Simulation summary

r²SCAN+rVV10 run on Rb2CeBiSe4 (space group P2/m) finished: mean electron mass = 0.41 electron masses
HISS run on C₃₄H₄₄ (space group P1̄, #2), at 3 GPa finished: mean electron mass = 2.10 electron masses
DFT-r2SCAN run on PbTbCuSe₃ (lead terbium copper selenide) (space group Pnma, #62) finished: mean electron mass = 0.63 electron masses
r²SCAN+rVV10 run on TlBiP2Se6 (space group P21/c) finished: mean electron mass = 0.81 electron masses
DFT-PBEsol run on Pb₂LaNbO₆ (lead lanthanum niobium oxide) (space group I4/m, #87) finished: mean electron mass = 0.33 electron masses
rev-vdW-DF2 run on RbKAuAs (rubidium potassium gold arsenide) (space group P2₁/m, #11) finished: mean electron mass = 0.31 electron masses
DFT-r2SCAN run on LiOsWO₆ (lithium osmium tungsten oxide) (space group P4₂nm, #102) finished: mean electron mass = 2.20 electron masses
r²SCAN+rVV10 run on C₂₄H₃₂CuN₄O₆ (space group P1̄, #2) finished: mean electron mass = 47.00 electron masses
r²SCAN+U run on Tutton salt Rb₂Mn(SeO₄)₂·6H₂O finished: mean electron mass = 0.61 electron masses
DFT-r2SCAN run on NaTlP₂O₆ (space group C2/c, #15) finished: mean electron mass = 0.65 electron masses
DFT-r2SCAN run on InGaWO₆ (indium gallium tungsten oxide) (space group P3̄1c, #163) finished: mean electron mass = 1.43 electron masses
r²SCAN+U run on TiW3(PO4)6 (space group P1) finished: mean electron mass = 7.10 electron masses
DFT-r2SCAN run on SrIn2F6 (space group C2/c) finished: mean electron mass = 1.20 electron masses
DFT-r2SCAN run on coesite (SiO₂) (space group C2/c, #15), +2% biaxial strain in the (100) plane finished: mean electron mass = 0.47 electron masses [experimental value: SiO2 (amorphous): electron mass = 0.5 m_e (film, tunnelling effective mass, thermally grown thin oxide, Fowler-Nordheim tunnelling)]
DFT-PBEsol run on YGeNO₂ (space group I2₁2₁2₁, #24), on the lattice of YTiNO2 finished: mean electron mass = 0.37 electron masses
mBJ run on Li₄Sr₄As₃P (space group Pm, #6), at 3 GPa finished: mean electron mass = 0.52 electron masses